Computed values

Within LAK, monoclinic Li2In2GeS6 (space group Cc) is found to have a conventional cell volume of 1043 Å³ and a number of atoms in the cell of 44. CdInGaSnAs4 (space group I-4) was studied in DFT-HSE06, where its conventional cell volume (Z = 2) equals 431.0 Å³. Within DFT-PBEsol, monoclinic La2Co7PtSi2 (space group C2/m) is found to have a conventional cell volume of 339.3 Å³, a number of formula units Z of 2 and a volume per atom of 14.14 Å³. K2NiF4-type Sr2VO4 was studied in r²SCAN+U, where its conventional cell volume equals 186.9 Å³ and its number of atoms in the cell equals 14. Within DFT-HSE06, Cs2K2ZrSe4 (space group C222) is found to have a conventional cell volume of 915.4 Å³, a number of formula units Z of 2 and a volume per atom of 50.85 Å³. Within DFT-PBEsol, orthorhombic SrPdO3 (space group Cmcm) is found to have a conventional cell volume (20 atoms) of 241.1 Å³ and a volume per atom of 12.06 Å³. orthorhombic HfTi2Si6 (space group C222) was studied in DFT-r2SCAN, where its conventional cell volume equals 264.7 Å³ and its number of atoms in the cell equals 18. monoclinic AlGeAsO6 (space group Pc) was studied in r²SCAN+rVV10, where its conventional cell volume (Z = 4) equals 319.3 Å³. Within DFT-HSE06, BaLa (space group P-6m2) is found to have a conventional cell volume of 97.59 Å³ and a number of atoms in the cell of 2. Within PET-OMAD-S (machine-learned potential), Cu2B2S3Se (space group Pc) is found to have a conventional cell volume (16 atoms) of 230.3 Å³ and a volume per atom of 14.39 Å³. Within mBEEF, tetragonal ZrNbGe2Sb2 (space group P4mm) is found to have a conventional cell volume of 117.9 Å³ and a number of formula units Z of 1. Within HSEsol, Mg2HgZnS4 (space group I-42m) is found to have a conventional cell volume (16 atoms) of 353.4 Å³.